Simulation summary

- tetragonal BaAg2Sn2 in I4/mmm: r2SCAN (remark: without LO-TO splitting) top optical phonon 152 cm⁻¹